Calculated properties

Task: estimate the r²SCAN result for tetragonal BaLi$_4$Te$_3$ (space group No. 123).
Answer: total spin moment 0.00 μB per formula unit

Task: estimate the r²SCAN result for cubic Ba$_2$O$_6$PaY (space group No. 225).
Answer: total spin moment 0.00 μB per formula unit

Task: estimate the r2SCAN+rVV10 result for LiMg2InO4 (space group I4/mmm).
Answer: total spin moment 0.00 μB per formula unit

Q: What does r²SCAN give for trigonal Hf$_6$NO$_2$ (space group No. 162)?
A: The total spin moment is 0.00 μB per formula unit.

Q: What does r²SCAN give for Co20B7 (space group I4)?
A: The total spin moment is 29.95 μB per formula unit.

Q: What does r²SCAN give for cubic Pd$_7$V (space group No. 225) (remark: another spin order may be lower)?
A: The total spin moment is 1.37 μB per formula unit.

Task: estimate the r²SCAN result for monoclinic Sc$_2$Te$_4$V (space group No. 12).
Answer: total spin moment 0.00 μB per formula unit

Task: estimate the r²SCAN result for monoclinic Cs$_2$O$_{13}$W$_3$Y$_2$ (space group No. 15).
Answer: total spin moment 0.00 μB per formula unit

Q: What does PBE0 give for Sr2(VO)3(SeO3)5 (space group Pnma) (remark: in its own antiferromagnetic order)?
A: The total spin moment is 0.00 μB per formula unit.

Task: estimate the r²SCAN result for rhombohedral Mn$_3$Ti$_2$Zr$_3$ (space group No. 160).
Answer: total spin moment 1.48 μB per formula unit

Q: What does PBEsol give for tetragonal O$_8$WZnZr$_2$ (space group No. 121)?
A: The total spin moment is 0.00 μB per formula unit.

Task: estimate the r2SCAN+U result for Li4Ni3Ti3Sb2O16 (space group Cm).
Answer: total spin moment 0.00 μB per formula unit